First-principles data

CsKCdO2 (space group C2/m) by HSE06 -> lowest Γ-point phonon frequency excluding acoustic modes (imaginary reported as negative) 35.70 cm⁻¹
AlAuS₂ (space group P2/c, no. 13) by N12 -> lowest Γ-point phonon frequency excluding acoustic modes (imaginary reported as negative) 36.23 cm⁻¹
Lu₂N (space group R3̄m, no. 166), constrained to the Sc₂N lattice by PET-OMat-S (machine-learned potential) -> lowest Γ-point phonon frequency excluding acoustic modes (imaginary reported as negative) 112.5 cm⁻¹
ZrS3 (space group P21/m), -3% uniaxial strain along [010] by r²SCAN+D3(BJ) -> lowest Γ-point phonon frequency excluding acoustic modes (imaginary reported as negative) 83.84 cm⁻¹
AuCaBa₂ (space group P4/mmm, no. 123) by PET-MAD-S 1.6 (machine-learned potential) -> lowest Γ-point phonon frequency excluding acoustic modes (imaginary reported as negative) 48.45 cm⁻¹
InTl₃La₆ (space group Pmm2, no. 25) by PET-MAD-S 1.6 (machine-learned potential) -> lowest Γ-point phonon frequency excluding acoustic modes (imaginary reported as negative) 21.61 cm⁻¹
Hf₃SiO₈ (space group I4̄2m, no. 121), constrained to the Hf₃GeO₈ lattice by r²SCAN -> lowest Γ-point phonon frequency excluding acoustic modes (imaginary reported as negative) 84.54 cm⁻¹
Zn₂AuTa₃ (space group P4/mmm, no. 123) by PBEsol -> lowest Γ-point phonon frequency excluding acoustic modes (imaginary reported as negative) 73.44 cm⁻¹
HgZnSe₂ (space group Cm, no. 8), under uniaxial strain of +2% in the [001] direction by LDA -> lowest Γ-point phonon frequency excluding acoustic modes (imaginary reported as negative) 20.22 cm⁻¹
CuAg₂Co (space group P4/mmm, no. 123) by SevenNet-0 (machine-learned potential) -> lowest Γ-point phonon frequency excluding acoustic modes (imaginary reported as negative) 62.99 cm⁻¹
Ta₂HfO₄ (space group I4₁/amd, no. 141) by PET-OMat-S (machine-learned potential) (remark: doubtful: this method may have relaxed the cell to another structure than the given one) -> lowest Γ-point phonon frequency excluding acoustic modes (imaginary reported as negative) -234.6 cm⁻¹
ZnHg₂PbS₄ (space group I4̄2m, no. 121), constrained to the CdHg₂ZnS₄ lattice by r²SCAN -> lowest Γ-point phonon frequency excluding acoustic modes (imaginary reported as negative) -33.76 cm⁻¹
Ti3Rh2Pd (space group P4/mmm) by SevenNet-0 (machine-learned potential) -> lowest Γ-point phonon frequency excluding acoustic modes (imaginary reported as negative) 51.58 cm⁻¹
Zr3CuPtNiAl3 (space group P-6) by EAM (force field) -> lowest Γ-point phonon frequency excluding acoustic modes (imaginary reported as negative) 73.31 cm⁻¹
lithium indium ditelluride (space group P3̄m1, no. 164), under 6 GPa pressure by MACE-MPA-0 (machine-learned potential) -> lowest Γ-point phonon frequency excluding acoustic modes (imaginary reported as negative) 93.70 cm⁻¹
Si₂Se₃S (space group Fmm2, no. 42) by PBEsol -> lowest Γ-point phonon frequency excluding acoustic modes (imaginary reported as negative) -177.2 cm⁻¹